Simulation summary

Compound, Symmetry, Method, Rigidity modulus [GPa], Elastic modulus (E) [GPa], Poisson's ratio (μ), Crystallographic density Dx [g/cm3], B [GPa], Universal elastic anisotropy (AU)
ScAl₂F₉, P-3m1, DFT-r2SCAN, 63.9, 163, 0.28, 2.85, 121, 2.2